1. GdYbAg2 (Fm-3m): r2SCAN meta-GGA electron occupation of the 5d subshell per gadolinium atom 2.2, normalized first moment of the occupied Gd 5d projected density of states about E$_{F}$ -1.85 eV, electron occupation of the 4f subshell per gadolinium atom 7.0, normalized first moment of the occupied Gd 4f projected density of states about E$_{F}$ -5.91 eV, electron occupation of the 5d subshell per ytterbium atom 1.9, normalized first moment of the occupied Yb 5d projected density of states about E$_{F}$ -2.30 eV
2. C5H8CuO5 (P21/c): r2SCAN+rVV10 electron occupation of the 2p subshell per oxygen atom 4.8, normalized first moment of the occupied O 2p projected density of states about the VBM -4.19 eV
3. La$_{3}$PdZn (C2/m): r2SCAN meta-GGA electron occupation of the 3d subshell per zinc atom 9.9, normalized first moment of the occupied Zn 3d projected density of states about E$_{F}$ -6.96 eV
4. LaZnGe (P6$_{3}$/mmc): r2SCAN meta-GGA electron occupation of the 4s subshell per germanium atom 1.5, normalized first moment of the occupied Ge 4s projected density of states about E$_{F}$ -8.59 eV, electron occupation of the 4p subshell per germanium atom 3.4, normalized first moment of the occupied Ge 4p projected density of states about E$_{F}$ -2.27 eV
5. C$_{7}$H$_{8}$OS$_{2}$ (Pca2$_{1}$): r2SCAN+rVV10 electron occupation of the 3p subshell per sulfur atom 3.4, normalized first moment of the occupied S 3p projected density of states about the VBM -3.39 eV
6. Na$_{2}$In$_{2}$(HPO$_{4}$)$_{4}$·H$_{2}$O (P$\bar{1}$): r2SCAN meta-GGA electron occupation of the 5s subshell per indium atom 0.5, normalized first moment of the occupied In 5s projected density of states about the VBM -6.27 eV, electron occupation of the 5p subshell per indium atom 0.8, normalized first moment of the occupied In 5p projected density of states about the VBM -4.56 eV, electron occupation of the 1s subshell per hydrogen atom 0.4, normalized first moment of the occupied H 1s projected density of states about the VBM -7.16 eV
7. Ni$_{3}$AuGa$_{2}$ (P4/mmm): r2SCAN meta-GGA electron occupation of the 3d subshell per nickel atom 8.9, normalized first moment of the occupied Ni 3d projected density of states about E$_{F}$ -1.86 eV, electron occupation of the 5d subshell per gold atom 9.7, normalized first moment of the occupied Au 5d projected density of states about E$_{F}$ -4.71 eV, electron occupation of the 4s subshell per gallium atom 1.1, normalized first moment of the occupied Ga 4s projected density of states about E$_{F}$ -7.75 eV
8. LaPdAuIn$_{2}$ (P4/nmm): r2SCAN meta-GGA electron occupation of the 5d subshell per gold atom 9.5, normalized first moment of the occupied Au 5d projected density of states about E$_{F}$ -5.00 eV, electron occupation of the 5s subshell per indium atom 1.2, normalized first moment of the occupied In 5s projected density of states about E$_{F}$ -5.79 eV, electron occupation of the 5p subshell per indium atom 2.2, normalized first moment of the occupied In 5p projected density of states about E$_{F}$ -2.66 eV
9. BaMo$_{3}$O$_{10}$ (P2$_{1}$/c): r2SCAN meta-GGA electron occupation of the 5p subshell per barium atom 5.9, normalized first moment of the occupied Ba 5p projected density of states about the VBM -10.09 eV, electron occupation of the 4d subshell per molybdenum atom 3.3, normalized first moment of the occupied Mo 4d projected density of states about the VBM -3.84 eV, electron occupation of the 2p subshell per oxygen atom 4.8, normalized first moment of the occupied O 2p projected density of states about the VBM -2.13 eV
10. La$_{2}$IrZn$_{5}$ (Cmcm): r2SCAN meta-GGA electron occupation of the 5d subshell per lanthanum atom 2.7, normalized first moment of the occupied La 5d projected density of states about E$_{F}$ -2.27 eV, electron occupation of the 4f subshell per lanthanum atom 0.2, normalized first moment of the occupied La 4f projected density of states about E$_{F}$ -1.49 eV, electron occupation of the 5d subshell per iridium atom 8.3, normalized first moment of the occupied Ir 5d projected density of states about E$_{F}$ -2.13 eV
11. MgPd4PtSb (P4/mmm): r2SCAN meta-GGA electron occupation of the 4d subshell per palladium atom 9.4, normalized first moment of the occupied Pd 4d projected density of states about E$_{F}$ -2.70 eV, electron occupation of the 5d subshell per platinum atom 9.3, normalized first moment of the occupied Pt 5d projected density of states about E$_{F}$ -2.46 eV, electron occupation of the 5s subshell per antimony atom 1.5, normalized first moment of the occupied Sb 5s projected density of states about E$_{F}$ -10.08 eV
12. ZrFeP (Pnma): r2SCAN meta-GGA electron occupation of the 4d subshell per zirconium atom 3.3, normalized first moment of the occupied Zr 4d projected density of states about E$_{F}$ -2.95 eV, electron occupation of the 3d subshell per iron atom 6.8, normalized first moment of the occupied Fe 3d projected density of states about E$_{F}$ -2.74 eV, electron occupation of the 3p subshell per phosphorus atom 3.8, normalized first moment of the occupied P 3p projected density of states about E$_{F}$ -4.97 eV
13. NiRh$_{6}$Pt (P4/mmm): r2SCAN meta-GGA electron occupation of the 3d subshell per nickel atom 8.7, normalized first moment of the occupied Ni 3d projected density of states about E$_{F}$ -2.29 eV, electron occupation of the 4d subshell per rhodium atom 8.2, normalized first moment of the occupied Rh 4d projected density of states about E$_{F}$ -2.97 eV, electron occupation of the 5d subshell per platinum atom 8.8, normalized first moment of the occupied Pt 5d projected density of states about E$_{F}$ -3.92 eV
14. TlCoInF$_{6}$ (C2/m): r2SCAN+U electron occupation of the 5s subshell per indium atom 0.4, normalized first moment of the occupied In 5s projected density of states about the VBM -6.75 eV, electron occupation of the 5p subshell per indium atom 0.5, normalized first moment of the occupied In 5p projected density of states about the VBM -5.06 eV, electron occupation of the 2p subshell per fluorine atom 5.6, normalized first moment of the occupied F 2p projected density of states about the VBM -4.05 eV
15. V$_{3}$O$_{6}$(AsO$_{4}$) (P$\bar{4}$m2): r2SCAN+rVV10 electron occupation of the 2p subshell per oxygen atom 4.7, normalized first moment of the occupied O 2p projected density of states about the VBM -2.86 eV
16. CsRbCd$_{2}$F$_{6}$ (P4/mmm): r2SCAN meta-GGA electron occupation of the 2p subshell per fluorine atom 5.8, normalized first moment of the occupied F 2p projected density of states about the VBM -1.88 eV
17. AgCuAl$_{2}$Te$_{4}$ (I$\bar{4}$2m): r2SCAN+rVV10 electron occupation of the 4d subshell per silver atom 9.9, normalized first moment of the occupied Ag 4d projected density of states about the VBM -4.15 eV, electron occupation of the 3d subshell per copper atom 9.8, normalized first moment of the occupied Cu 3d projected density of states about the VBM -2.09 eV, electron occupation of the 3p subshell per aluminum atom 1.8, electron occupation of the 5s subshell per tellurium atom 1.7
18. CsK2Pt3P2 (R-3m): r2SCAN+rVV10 electron occupation of the 3p subshell per phosphorus atom 4.0, normalized first moment of the occupied P 3p projected density of states about E$_{F}$ -2.98 eV
19. Pd$_{5}$SbSe (P4/mmm): r2SCAN meta-GGA electron occupation of the 4d subshell per palladium atom 9.3, normalized first moment of the occupied Pd 4d projected density of states about E$_{F}$ -2.97 eV, electron occupation of the 5s subshell per antimony atom 1.6, normalized first moment of the occupied Sb 5s projected density of states about E$_{F}$ -10.21 eV, electron occupation of the 5p subshell per antimony atom 3.2, normalized first moment of the occupied Sb 5p projected density of states about E$_{F}$ -4.67 eV
20. CaZrFe$_{2}$Si$_{2}$C (Cm): r2SCAN meta-GGA electron occupation of the 2p subshell per carbon atom 3.4, normalized first moment of the occupied C 2p projected density of states about E$_{F}$ -3.87 eV
21. Ca$_{3}$Ni$_{2}$Ga$_{4}$ (C2/m): r2SCAN meta-GGA electron occupation of the 3d subshell per nickel atom 8.9, normalized first moment of the occupied Ni 3d projected density of states about E$_{F}$ -1.81 eV, electron occupation of the 4s subshell per gallium atom 1.4, normalized first moment of the occupied Ga 4s projected density of states about E$_{F}$ -6.18 eV, electron occupation of the 4p subshell per gallium atom 2.7, normalized first moment of the occupied Ga 4p projected density of states about E$_{F}$ -2.06 eV
22. Y$_{2}$Ni$_{16}$Ga (R3m): r2SCAN meta-GGA electron occupation of the 4d subshell per yttrium atom 2.3, normalized first moment of the occupied Y 4d projected density of states about E$_{F}$ -2.86 eV, electron occupation of the 3d subshell per nickel atom 8.8, normalized first moment of the occupied Ni 3d projected density of states about E$_{F}$ -2.08 eV, electron occupation of the 4s subshell per gallium atom 1.3, normalized first moment of the occupied Ga 4s projected density of states about E$_{F}$ -7.76 eV
23. La$_{4}$Fe$_{2}$Sn$_{5}$ (P$\bar{1}$): r2SCAN meta-GGA electron occupation of the 5d subshell per lanthanum atom 2.2, normalized first moment of the occupied La 5d projected density of states about E$_{F}$ -2.01 eV, electron occupation of the 4f subshell per lanthanum atom 0.1, normalized first moment of the occupied La 4f projected density of states about E$_{F}$ -1.41 eV, electron occupation of the 3d subshell per iron atom 6.7, normalized first moment of the occupied Fe 3d projected density of states about E$_{F}$ -2.51 eV
24. C$_{10}$H$_{9}$NO$_{2}$Se (P$\bar{1}$): r2SCAN+rVV10 electron occupation of the 2p subshell per nitrogen atom 3.2, normalized first moment of the occupied N 2p projected density of states about the VBM -5.22 eV, electron occupation of the 4p subshell per selenium atom 3.6, normalized first moment of the occupied Se 4p projected density of states about the VBM -3.02 eV